DFT results

Within r2SCAN, orthorhombic Pd-Au-Ga compound PdAu2Ga6 in Immm is found to have a calculated band gap of 0.00 eV. Within PBEsol, Ag in Fm-3m is found to have a calculated band gap of 0.00 eV. In the lab, Ag (Fm-3m) shows a band gap of 0 eV (a metal, no gap). Within HSE06, rhombohedral Na2PbB2O6 in R-3 is found to have a calculated band gap of 3.18 eV. Within HSE06, rock-salt LiF is found to have a calculated band gap of 11.52 eV. When LiF (Fm-3m) is measured, the band gap is 13.6 eV (direct).